DFT results

Compound & Space group & Method & Remark & Result \\
\hline
MnMoP$_{2}$ & P6$_{3}$/mmc & MACE-MPA-0 (machine-learned potential) & - & unit cell volume 107.3 Å³; number of formula units Z 2 \\
cubic PbTiO$_{3}$ & - & GGA-PBE & - & cell volume V (5 atoms) 62.56 Å³ \\
InGaAl4P6 & C222 & PET-OMAD-S (machine-learned potential) & - & unit-cell volume 507.4 Å³; number of atoms in the cell 24 \\
ZrSnTe & P4/nmm & r²SCAN & - & cell volume V 147.3 Å³; number of atoms in the cell 6 \\
CuMg$_{2}$GaSe$_{4}$ & I-42m & HSE06+D3 & - & unit-cell volume (16 atoms) 371.2 Å³; volume per atom 23.20 Å³ \\
LaAl$_{2}$GaN$_{4}$ & Pmm2 & PET-MAD-S 1.6 (machine-learned potential) & - & volume of the conventional unit cell 102.4 Å³; number of formula units Z 1 \\
CuBi$_{3}$ & P-3 & r2SCAN+rVV10 & - & volume of the conventional unit cell 702.5 Å³; number of formula units Z 6; volume per atom 29.27 Å³ \\
KNbO$_{3}$ & P4mm & r2SCAN-L & - & cell volume V 65.02 Å³; number of atoms in the cell 5; volume per atom 13.00 Å³ \\
CuSbTe$_{2}$ & P6$_{3}$mc & HSE & - & unit cell volume (Z = 2) 227.0 Å³ \\
In5GaAs2P2Sb2 & C2 & r²SCAN & - & unit cell volume (Z = 2) 684.9 Å³; volume per atom 28.54 Å³ \\
Ti & Fm-3m & r²SCAN & - & cell volume V (4 atoms) 69.44 Å³ \\
Hf$_{11}$WN$_{16}$ & P-4 & HSE & - & unit cell volume 603.1 Å³; number of atoms in the cell 56 \\
dolomite-type BaTi(BO3)2 & R-3 & HSE & - & unit cell volume (hexagonal axes) 362.4 Å³; number of atoms in the cell 30 \\
In2SnSe3 & P-3m1 & r2SCAN+rVV10 & - & unit cell volume 152.8 Å³; number of atoms in the cell 6 \\
EuLaPd$_{2}$As$_{2}$ & P-3m1 & GGA-PBEsol & - & unit-cell volume (6 atoms) 128.5 Å³ \\
AgWO$_{3}$ & Pm-3m & GGA-PBEsol & - & volume of the conventional unit cell (5 atoms) 58.62 Å³ \\
Zr$_{3}$SSe$_{5}$ & P31m & PET-OMAD-S+D3(BJ) (machine-learned potential) & - & volume of the unit cell (9 atoms) 200.6 Å³; volume per atom 22.29 Å³ \\
Pt$_{3}$CoGe$_{2}$Si$_{2}$ & Pm & MACE-MPA-0 (machine-learned potential) & - & unit-cell volume (8 atoms) 120.6 Å³ \\
La$_{5}$CuGa$_{4}$ & P4/mmm & r²SCAN & - & unit cell volume 263.2 Å³; number of atoms in the cell 10; volume per atom 26.32 Å³ \\
B1 Co4 Nd1 & P6/mmm, #191 & r²SCAN & - & cell volume (Z = 2) 152.6 Å³ \\
Zr4CoRu3Si4 & P-1 & GGA-PBEsol & doubtful: it relaxed to a cell whose proportions differ from the given one's by over 8% & conventional cell volume 186.3 Å³; number of formula units Z 1; volume per atom 15.53 Å³ \\
TiMnCo$_{2}$Sb$_{2}$ & P-4m2 & GGA-PBE & - & unit cell volume 101.3 Å³; number of atoms in the cell 6 \\
C$_{9}$H$_{11}$BrN$_{2}$O$_{3}$ & P-1 & r2SCAN+rVV10 & - & cell volume V (52 atoms) 498.2 Å³; volume per atom 9.580 Å³ \\
1T-HfSe2 & P-3m1 & r2SCAN+rVV10 & - & unit cell volume (Z = 1) 75.61 Å³ \\